{"compound": "cubic CsCdCl3", "space_group": "Pm-3m", "method": "r²SCAN", "bulk modulus [GPa]": 36}
{"compound": "L21 GdAu2In", "method": "PBE", "bulk modulus [GPa]": 83}
{"compound": "body-centered cubic molybdenum", "method": "PBEsol", "bulk modulus [GPa]": 280, "measured": "bulk modulus 272 GPa"}
{"compound": "BAl2AsSb2", "space_group": "I-4m2, tetragonal", "method": "PET-OMAD-S+D3(BJ) (machine-learned potential)", "bulk modulus [GPa]": 72}
{"compound": "antifluorite lithium telluride", "method": "PBEsol", "bulk modulus [GPa]": 27}
{"compound": "AuGa2", "space_group": "Fm-3m", "system": "on the lattice of PtGa2", "method": "RPBE", "bulk modulus [GPa]": 106}
{"compound": "Hf2TiSi3", "space_group": "P-3m1, trigonal", "method": "PBEsol", "bulk modulus [GPa]": 122}
{"compound": "Ag (silver)", "space_group": "Fm-3m, cubic", "method": "PBE", "bulk modulus [GPa]": 92, "measured": "bulk modulus 100 GPa (fcc, commercial purity)"}
{"compound": "CrCoB2", "space_group": "Pmc21, orthorhombic", "method": "PBE", "bulk modulus [GPa]": 280}
{"compound": "3C-SiC", "space_group": "F-43m", "system": "-3.6% biaxial strain in the (001) plane", "method": "PBEsol", "bulk modulus [GPa]": 266, "measured": "unstrained SiC (β, F-43m): bulk modulus 220 GPa"}
{"compound": "rock salt silver chloride", "space_group": "Fm-3m, cubic", "system": "pressurized to 4 GPa", "method": "LDA", "bulk modulus [GPa]": 90, "measured": "AgCl (Fm-3m) at ambient pressure: bulk modulus 43.9 GPa"}
{"compound": "WMoNSi", "space_group": "Pmm2, orthorhombic", "method": "SevenNet-0 (machine-learned potential)", "bulk modulus [GPa]": 263}